{"formula": "Cu5As2", "sg": "Ibam", "xc": "r²SCAN", "convex hull distance ΔE_hull [meV atom⁻¹]": 52, "cohesive energy [eV/atom]": 3.55, "DOS(E_F) [per eV per atom]": 0.30, "bare Sommerfeld coefficient [mJ/(mol K²)]": 5.04, "theoretical density [g/cm^3]": 8.26, "lab value": "Cu5As2 (koutekite): density = 8.48 g/cm³ (directly measured)"}